Formula & Symmetry & Theory & Result \\
\hline
MgZr$_2$O$_5$ & Cmcm, orthorhombic & DFT-r2SCAN & average QTAIM atomic volume of Mg 5.0 Å³; average QTAIM atomic volume of Zr 10.5 Å³; average QTAIM atomic volume of O 16.3 Å³ \\
BiZn$_2$O$_2$(PO$_4$) & Pnma, orthorhombic & DFT-r2SCAN & average QTAIM atomic volume of Bi 19.6 Å³; average QTAIM atomic volume of Zn 9.7 Å³; average QTAIM atomic volume of P 2.8 Å³; average QTAIM atomic volume of O 13.5 Å³ \\